Simulation summary

formula, functional, unit cell volume (Z = 1) [Å³]
hexagonal GST, r2SCAN+rVV10, 270.3